hexagonal CeRu₃Si₂ (P6/mmm) / r2SCAN / total magnetic moment per atom: 0.1 Bohr magnetons per atom
Li2SiCl6 (Fm-3m) / r2SCAN / total magnetic moment per atom: 0.0 Bohr magnetons per atom
tetragonal ordered Hg₀.₅Cd₀.₅Se (P4̄m2) / r2SCAN+rVV10 / total magnetic moment per atom: 0.0 Bohr magnetons per atom
rhombohedral NbPt₂Sn₂ (R3m) / r2SCAN / total magnetic moment per atom: 0.0 Bohr magnetons per atom
monoclinic CuAlSi₂O₆ (C2/c) / r2SCAN / total magnetic moment per atom: 0.0 Bohr magnetons per atom
rhombohedral TaTeS (R3m) / rev-vdW-DF2 / total magnetic moment per atom: 0.0 Bohr magnetons per atom
hexagonal HfNiGa (P6̄2m) / PBE / total magnetic moment per atom: 0.0 Bohr magnetons per atom
monoclinic LiNiFeF₆ (C2/m) / PBE / total magnetic moment per atom: 0.3 Bohr magnetons per atom
orthorhombic BSeF (Amm2) / r2SCAN+rVV10 / total magnetic moment per atom: 0.0 Bohr magnetons per atom
monoclinic Co₃CrO₄(OH)₄ (Pm) / r2SCAN+rVV10 / total magnetic moment per atom: 0.0 Bohr magnetons per atom
monoclinic ordered CsBr₁.₅Cl₁.₅ (P2₁/m) / r2SCAN+rVV10 / total magnetic moment per atom: 0.0 Bohr magnetons per atom
rhombohedral K₃VF₆ (R3̄m) / r2SCAN+U (remark: the magnetic order is undecided) / total magnetic moment per atom: 0.2 Bohr magnetons per atom